Computed values

We ran PBEsol, quasi-harmonic to first order, at constant pressure, with the electrons' part, if any on orthorhombic VMo2C2 (Cmc2_1) and found that its constant-pressure heat capacity at room temperature calculated with PBEsol is 94.0 J/(mol K). When orthorhombic K2P3 (Fmmm) is calculated with PBEsol, quasi-harmonic to first order, at constant pressure, with the electrons' part, if any, the constant-pressure heat capacity at room temperature calculated with PBEsol is 119.5 J/(mol K). When zircon-type ThSiO4 is calculated with PBEsol, quasi-harmonic to first order, at constant pressure, the constant-pressure heat capacity at room temperature calculated with PBEsol is 106.8 J/(mol K). We ran PBEsol, quasi-harmonic to first order, at constant pressure, with the electrons' part, if any on trigonal BaNb2O6 (P-3) and found that its constant-pressure heat capacity at room temperature calculated with PBEsol is 172.8 J/(mol K). We ran PBEsol, quasi-harmonic to first order, at constant pressure on TiTaB4 (Immm) and found that its constant-pressure heat capacity at room temperature calculated with PBEsol is 94.2 J/(mol K). We ran PBEsol, quasi-harmonic to first order, at constant pressure, with the electrons' part, if any on tetragonal Ta4N5 (I4/m) and found that its constant-pressure heat capacity at room temperature calculated with PBEsol is 170.1 J/(mol K). We ran PBEsol, quasi-harmonic to first order, at constant pressure on L12 NbRh3 and found that its constant-pressure heat capacity at room temperature calculated with PBEsol is 96.8 J/(mol K). We ran PBEsol, quasi-harmonic to first order, at constant pressure, with the electrons' part, if any on orthorhombic TlCu3Te3 (Immm) and found that its constant-pressure heat capacity at room temperature calculated with PBEsol is 176.4 J/(mol K). We ran PBEsol, quasi-harmonic to first order, at constant pressure, with the electrons' part, if any on orthorhombic PrRuC2 (Amm2) and found that its constant-pressure heat capacity at room temperature calculated with PBEsol is 79.6 J/(mol K). When cubic CuZr2Se4 (Fd-3m) is calculated with PBEsol, quasi-harmonic to first order, at constant pressure, with the electrons' part, if any, the constant-pressure heat capacity at room temperature calculated with PBEsol is 170.1 J/(mol K). We ran PBEsol, quasi-harmonic to first order, at constant pressure, with the electrons' part, if any on trigonal Li5Pd4Zn2Ga7 (P-3m1) and found that its constant-pressure heat capacity at room temperature calculated with PBEsol is 428 J/(mol K). When Zr3AlC2 MAX phase (P6_3/mmc) is calculated with PBEsol, quasi-harmonic to first order, at constant pressure, with the electrons' part, if any, the constant-pressure heat capacity at room temperature calculated with PBEsol is 123.0 J/(mol K). We ran PBEsol, quasi-harmonic to first order, at constant pressure, with the electrons' part, if any on orthorhombic Gd2Ni3B6 (Cmmm) and found that its constant-pressure heat capacity at room temperature calculated with PBEsol is 209 J/(mol K). When tetragonal NaInBi2 (P4/mmm) is calculated with PBEsol, quasi-harmonic to first order, at constant pressure, the constant-pressure heat capacity at room temperature calculated with PBEsol is 104.8 J/(mol K). We ran PBEsol, quasi-harmonic to first order, at constant pressure, with the electrons' part, if any on tetragonal GaAl4GeSb4 (I-4) and found that its constant-pressure heat capacity at room temperature calculated with PBEsol is 234 J/(mol K). We ran PBEsol, quasi-harmonic to first order, at constant pressure, with the electrons' part, if any on tetragonal YPd2Ge2 (I4/mmm) and found that its constant-pressure heat capacity at room temperature calculated with PBEsol is 123.5 J/(mol K). When Fe4AlB4 (Immm) is calculated with PBEsol, quasi-harmonic to first order, at constant pressure, with the electrons' part, if any, the constant-pressure heat capacity at room temperature calculated with PBEsol is 168.3 J/(mol K). We ran PBEsol, quasi-harmonic to first order, at constant pressure, with the electrons' part, if any on orthorhombic DyIrSi2 (Cmcm) and found that its constant-pressure heat capacity at room temperature calculated with PBEsol is 92.4 J/(mol K). We ran PBEsol, quasi-harmonic to first order, at constant pressure on orthorhombic LuThPd2 (Amm2) and found that its constant-pressure heat capacity at room temperature calculated with PBEsol is 101.2 J/(mol K). We ran PBEsol, quasi-harmonic to first order, at constant pressure, with the electrons' part, if any on orthorhombic GdCo2B6 (Immm) and found that its constant-pressure heat capacity at room temperature calculated with PBEsol is 153.0 J/(mol K). When hexagonal NdScNiAs2 (P6_3mc) is calculated with PBEsol, quasi-harmonic to first order, at constant pressure, with the electrons' part, if any, the constant-pressure heat capacity at room temperature calculated with PBEsol is 119.5 J/(mol K). We ran PBEsol, quasi-harmonic to first order, at constant pressure, with the electrons' part, if any on SrTaN2 (R-3m) and found that its constant-pressure heat capacity at room temperature calculated with PBEsol is 84.0 J/(mol K). When tetragonal YRu2P2 (I4/mmm) is calculated with PBEsol, quasi-harmonic to first order, at constant pressure, with the electrons' part, if any, the constant-pressure heat capacity at room temperature calculated with PBEsol is 113.5 J/(mol K). When Mg13TlPb5 (P3m1) is calculated with PBEsol, quasi-harmonic to first order, at constant pressure, with the electrons' part, if any, the constant-pressure heat capacity at room temperature calculated with PBEsol is 471 J/(mol K).